First-principles data

r2SCAN meta-GGA gives stillwellite-type barium borophosphate (remark: signs depend on the cell's orientation) a piezoelectric matrix element e11 (stress-charge form) of 0.10 C m⁻² and a piezoelectric matrix element e14 (stress-charge form) of 0.16 C m⁻².
r2SCAN meta-GGA gives ordered Mg₀.₅Cd₀.₅O in Cm (remark: signs depend on the cell's orientation) a piezoelectric matrix element e31 (stress-charge form) of -0.29 C m⁻², a piezoelectric matrix element e32 (stress-charge form) of 0.72 C m⁻², a piezoelectric matrix element e33 (stress-charge form) of -0.31 C m⁻² and a piezoelectric matrix element e35 (stress-charge form) of 0.50 C m⁻².
r2SCAN+rVV10 and r2SCAN predicts that ordered SnSe₀.₅S₁.₅ in Pm (remark: signs depend on the cell's orientation) has a piezoelectric matrix element e11 (stress-charge form) of 0.04 C m⁻², a piezoelectric matrix element e12 (stress-charge form) of 0.00 C m⁻², a piezoelectric matrix element e13 (stress-charge form) of 0.00 C m⁻², a piezoelectric matrix element e15 (stress-charge form) of 0.00 C m⁻², a piezoelectric matrix element e24 (stress-charge form) of 0.07 C m⁻² and a piezoelectric matrix element e26 (stress-charge form) of 0.03 C m⁻².
r2SCAN meta-GGA predicts that La₂O₂(SeO₃) in Pc (remark: signs depend on the cell's orientation) has a piezoelectric matrix element e11 (stress-charge form) of 0.93 C m⁻², a piezoelectric matrix element e12 (stress-charge form) of 1.04 C m⁻², a piezoelectric matrix element e13 (stress-charge form) of 0.63 C m⁻², a piezoelectric matrix element e15 (stress-charge form) of 0.32 C m⁻², a piezoelectric matrix element e24 (stress-charge form) of 0.08 C m⁻² and a piezoelectric matrix element e26 (stress-charge form) of 0.12 C m⁻².
r2SCAN+rVV10 and r2SCAN gives C₁₄H₂₀Cl₂N₂Na₂O₇S₂ in C2 (remark: signs depend on the cell's orientation) a piezoelectric matrix element e34 (stress-charge form) of -0.05 C m⁻² and a piezoelectric matrix element e36 (stress-charge form) of 0.01 C m⁻².
r2SCAN+U gives LiInMo3O8 in P3m1 (remark: signs depend on the cell's orientation) a piezoelectric matrix element e15 (stress-charge form) of -0.50 C m⁻², a piezoelectric matrix element e22 (stress-charge form) of 0.17 C m⁻², a piezoelectric matrix element e31 (stress-charge form) of -0.34 C m⁻² and a piezoelectric matrix element e33 (stress-charge form) of -0.09 C m⁻².
r2SCAN+U and HSE06 predicts that BaMnMoO6 in P312 (remark: signs depend on the cell's orientation) has a piezoelectric matrix element e14 (stress-charge form) of 0.21 C m⁻² and a piezoelectric matrix element e22 (stress-charge form) of -0.08 C m⁻².
r2SCAN+rVV10 and r2SCAN gives iodyl fluoride (IO₂F) in P2₁2₁2₁ (remark: signs depend on the cell's orientation) a piezoelectric matrix element e14 (stress-charge form) of 0.66 C m⁻², a piezoelectric matrix element e25 (stress-charge form) of 0.87 C m⁻² and a piezoelectric matrix element e36 (stress-charge form) of 1.00 C m⁻².
r2SCAN meta-GGA gives Ag2ZnSiO4 in I-4 (remark: signs depend on the cell's orientation) a piezoelectric matrix element e14 (stress-charge form) of 0.40 C m⁻², a piezoelectric matrix element e15 (stress-charge form) of 0.03 C m⁻², a piezoelectric matrix element e31 (stress-charge form) of -0.41 C m⁻² and a piezoelectric matrix element e36 (stress-charge form) of 0.13 C m⁻².
r2SCAN+rVV10 and r2SCAN gives defect chalcopyrite cadmium indium telluride in I4̄ (remark: signs depend on the cell's orientation) a piezoelectric matrix element e14 (stress-charge form) of 0.15 C m⁻², a piezoelectric matrix element e15 (stress-charge form) of 0.03 C m⁻², a piezoelectric matrix element e31 (stress-charge form) of 0.03 C m⁻² and a piezoelectric matrix element e36 (stress-charge form) of 0.18 C m⁻².
r2SCAN meta-GGA predicts that Y₄O₄Se₃ in Amm2 (remark: signs depend on the cell's orientation) has a piezoelectric matrix element e15 (stress-charge form) of 1.24 C m⁻², a piezoelectric matrix element e24 (stress-charge form) of -0.13 C m⁻², a piezoelectric matrix element e31 (stress-charge form) of 0.10 C m⁻², a piezoelectric matrix element e32 (stress-charge form) of -0.06 C m⁻² and a piezoelectric matrix element e33 (stress-charge form) of 0.02 C m⁻².
r2SCAN+rVV10 and r2SCAN predicts that La3AlS6 in Cmc21 (remark: signs depend on the cell's orientation) has a piezoelectric matrix element e15 (stress-charge form) of 0.07 C m⁻², a piezoelectric matrix element e24 (stress-charge form) of -0.03 C m⁻², a piezoelectric matrix element e31 (stress-charge form) of -0.06 C m⁻², a piezoelectric matrix element e32 (stress-charge form) of -0.17 C m⁻² and a piezoelectric matrix element e33 (stress-charge form) of -0.07 C m⁻².
r2SCAN+rVV10 and r2SCAN predicts that ZnBeTe2 in Cm (remark: signs depend on the cell's orientation) has a piezoelectric matrix element e11 (stress-charge form) of -0.10 C m⁻², a piezoelectric matrix element e12 (stress-charge form) of 0.04 C m⁻², a piezoelectric matrix element e13 (stress-charge form) of 0.07 C m⁻², a piezoelectric matrix element e15 (stress-charge form) of -0.04 C m⁻², a piezoelectric matrix element e24 (stress-charge form) of 0.12 C m⁻² and a piezoelectric matrix element e26 (stress-charge form) of 0.06 C m⁻².
r2SCAN+rVV10 and HSE06 predicts that hexagonal cesium copper trichloride in P6₁22 (remark: signs depend on the cell's orientation) has a piezoelectric matrix element e14 (stress-charge form) of 0.02 C m⁻².
r2SCAN meta-GGA gives HgZnS2 in Pmn21 (remark: signs depend on the cell's orientation) a piezoelectric matrix element e15 (stress-charge form) of 0.29 C m⁻², a piezoelectric matrix element e24 (stress-charge form) of 0.26 C m⁻², a piezoelectric matrix element e31 (stress-charge form) of 0.30 C m⁻², a piezoelectric matrix element e32 (stress-charge form) of 0.24 C m⁻² and a piezoelectric matrix element e33 (stress-charge form) of -0.47 C m⁻².
r2SCAN meta-GGA predicts that CuPt-ordered Ga₀.₅Al₀.₅As (remark: signs depend on the cell's orientation) has a piezoelectric matrix element e15 (stress-charge form) of 0.10 C m⁻², a piezoelectric matrix element e22 (stress-charge form) of 0.12 C m⁻², a piezoelectric matrix element e31 (stress-charge form) of 0.08 C m⁻² and a piezoelectric matrix element e33 (stress-charge form) of -0.16 C m⁻².
r2SCAN+U and HSE06 gives the nickel cobalt manganese fluoride NiCoMnF₆ in P4₂nm (remark: signs depend on the cell's orientation) a piezoelectric matrix element e15 (stress-charge form) of -0.02 C m⁻², a piezoelectric matrix element e31 (stress-charge form) of -0.01 C m⁻² and a piezoelectric matrix element e33 (stress-charge form) of 0.00 C m⁻².
r2SCAN+rVV10 and r2SCAN predicts that In₃AsSe₃ in Cm (remark: signs depend on the cell's orientation) has a piezoelectric matrix element e31 (stress-charge form) of 0.14 C m⁻², a piezoelectric matrix element e32 (stress-charge form) of -0.01 C m⁻², a piezoelectric matrix element e33 (stress-charge form) of 0.11 C m⁻² and a piezoelectric matrix element e35 (stress-charge form) of -0.08 C m⁻².
r2SCAN meta-GGA predicts that LaHfSbO₆ in P312 (remark: signs depend on the cell's orientation) has a piezoelectric matrix element e14 (stress-charge form) of -0.11 C m⁻² and a piezoelectric matrix element e22 (stress-charge form) of 0.14 C m⁻².
r2SCAN meta-GGA predicts that LaYV2O8 in I-4m2 (remark: signs depend on the cell's orientation) has a piezoelectric matrix element e15 (stress-charge form) of 0.07 C m⁻² and a piezoelectric matrix element e31 (stress-charge form) of -0.08 C m⁻².
r2SCAN meta-GGA predicts that cesium heptafluoroxenate (CsXeF₇) in P2₁3 (remark: signs depend on the cell's orientation) has a piezoelectric matrix element e14 (stress-charge form) of -0.07 C m⁻².
r2SCAN+rVV10 and r2SCAN predicts that the magnesium cadmium telluride MgCd₂Te₃ in Cc (remark: signs depend on the cell's orientation) has a piezoelectric matrix element e11 (stress-charge form) of 0.09 C m⁻², a piezoelectric matrix element e12 (stress-charge form) of -0.09 C m⁻², a piezoelectric matrix element e13 (stress-charge form) of 0.00 C m⁻², a piezoelectric matrix element e15 (stress-charge form) of 0.07 C m⁻², a piezoelectric matrix element e24 (stress-charge form) of 0.07 C m⁻² and a piezoelectric matrix element e26 (stress-charge form) of -0.09 C m⁻².
r2SCAN+U and HSE06 gives MgFe(SeO₄)₂ in I4̄m2 (remark: signs depend on the cell's orientation) a piezoelectric matrix element e15 (stress-charge form) of -0.23 C m⁻² and a piezoelectric matrix element e31 (stress-charge form) of -0.07 C m⁻².
r2SCAN and PBEsol+U predicts that MnSc₂Se₂S₂ in Cm (remark: signs depend on the cell's orientation) has a piezoelectric matrix element e11 (stress-charge form) of 0.08 C m⁻², a piezoelectric matrix element e12 (stress-charge form) of 0.04 C m⁻², a piezoelectric matrix element e13 (stress-charge form) of -0.14 C m⁻², a piezoelectric matrix element e15 (stress-charge form) of -0.05 C m⁻², a piezoelectric matrix element e24 (stress-charge form) of 0.10 C m⁻² and a piezoelectric matrix element e26 (stress-charge form) of -0.05 C m⁻².
r2SCAN+rVV10 and r2SCAN gives MgGeF₄ in C2 (remark: signs depend on the cell's orientation) a piezoelectric matrix element e14 (stress-charge form) of 0.18 C m⁻², a piezoelectric matrix element e16 (stress-charge form) of -0.12 C m⁻², a piezoelectric matrix element e21 (stress-charge form) of 0.08 C m⁻², a piezoelectric matrix element e22 (stress-charge form) of -0.14 C m⁻², a piezoelectric matrix element e23 (stress-charge form) of -0.07 C m⁻² and a piezoelectric matrix element e25 (stress-charge form) of -0.14 C m⁻².
r2SCAN meta-GGA predicts that the bismuth tantalum oxide Bi₇Ta₃O₁₈ in P1 (remark: signs depend on the cell's orientation) has a piezoelectric matrix element e21 (stress-charge form) of 0.55 C m⁻², a piezoelectric matrix element e22 (stress-charge form) of -0.55 C m⁻², a piezoelectric matrix element e23 (stress-charge form) of -0.33 C m⁻², a piezoelectric matrix element e24 (stress-charge form) of 0.28 C m⁻², a piezoelectric matrix element e25 (stress-charge form) of -0.27 C m⁻² and a piezoelectric matrix element e26 (stress-charge form) of -0.03 C m⁻².
r2SCAN+rVV10 and r2SCAN predicts that Ga₂TeSeS in Cc (remark: signs depend on the cell's orientation) has a piezoelectric matrix element e11 (stress-charge form) of 0.21 C m⁻², a piezoelectric matrix element e12 (stress-charge form) of 0.10 C m⁻², a piezoelectric matrix element e13 (stress-charge form) of -0.05 C m⁻², a piezoelectric matrix element e15 (stress-charge form) of 0.09 C m⁻², a piezoelectric matrix element e24 (stress-charge form) of 0.11 C m⁻² and a piezoelectric matrix element e26 (stress-charge form) of 0.06 C m⁻².
r2SCAN meta-GGA predicts that K3MnCrO8 in R3m (remark: signs depend on the cell's orientation) has a piezoelectric matrix element e15 (stress-charge form) of -0.04 C m⁻², a piezoelectric matrix element e22 (stress-charge form) of 0.03 C m⁻², a piezoelectric matrix element e31 (stress-charge form) of 0.05 C m⁻² and a piezoelectric matrix element e33 (stress-charge form) of 0.10 C m⁻².
r2SCAN+U and HSE06 gives the zirconium vanadium oxide Zr₁₁VO₂₄ in Pmm2 (remark: signs depend on the cell's orientation) a piezoelectric matrix element e15 (stress-charge form) of 1.68 C m⁻², a piezoelectric matrix element e24 (stress-charge form) of 1.32 C m⁻², a piezoelectric matrix element e31 (stress-charge form) of 0.46 C m⁻², a piezoelectric matrix element e32 (stress-charge form) of 0.07 C m⁻² and a piezoelectric matrix element e33 (stress-charge form) of 0.15 C m⁻².
r2SCAN meta-GGA predicts that the gallium aluminum phosphide GaAl₂P₃ in Cc (remark: signs depend on the cell's orientation) has a piezoelectric matrix element e11 (stress-charge form) of -0.03 C m⁻², a piezoelectric matrix element e12 (stress-charge form) of 0.03 C m⁻², a piezoelectric matrix element e13 (stress-charge form) of 0.00 C m⁻², a piezoelectric matrix element e15 (stress-charge form) of -0.03 C m⁻², a piezoelectric matrix element e24 (stress-charge form) of -0.02 C m⁻² and a piezoelectric matrix element e26 (stress-charge form) of 0.04 C m⁻².
r2SCAN meta-GGA gives Sm3WO6(BO3) in P63 (remark: signs depend on the cell's orientation) a piezoelectric matrix element e14 (stress-charge form) of -0.19 C m⁻², a piezoelectric matrix element e15 (stress-charge form) of 0.54 C m⁻², a piezoelectric matrix element e31 (stress-charge form) of 0.40 C m⁻² and a piezoelectric matrix element e33 (stress-charge form) of 0.52 C m⁻².
r2SCAN meta-GGA gives the barium oxide BaO₃ in Aea2 (remark: signs depend on the cell's orientation) a piezoelectric matrix element e15 (stress-charge form) of 0.24 C m⁻², a piezoelectric matrix element e24 (stress-charge form) of 0.09 C m⁻², a piezoelectric matrix element e31 (stress-charge form) of -0.04 C m⁻², a piezoelectric matrix element e32 (stress-charge form) of 0.36 C m⁻² and a piezoelectric matrix element e33 (stress-charge form) of -0.60 C m⁻².